Computed values

* Lu2Pt2Pb (P4/mbm): PBE cell volume V (10 atoms) 219.2 Å³
* Ru2CoAl3 (Cmmm): PBEsol cell volume V (Z = 2) 152.3 Å³
* Ga2Te3 (Cc): PBEsol cell volume V (20 atoms) 610.2 Å³, volume per atom 30.51 Å³
* Mn3Ga (Pm-3m): PBEsol cell volume V 46.53 Å³, number of atoms in the cell 4, volume per atom 11.63 Å³
* TiZr2S3Se3 (P3m1): vdW-DF3-opt2 cell volume V (Z = 1) 203.1 Å³, volume per atom 22.57 Å³
* La2Au2CuPt3 (Cm): r²SCAN cell volume V 328.0 Å³, number of formula units Z 2
* Cu3MnGa2Se6 (Fdd2): r²SCAN cell volume V (Z = 8) 2110 Å³
* thortveitite-type Sc2Ge2O7: PBE cell volume V (22 atoms) 282.4 Å³, volume per atom 12.84 Å³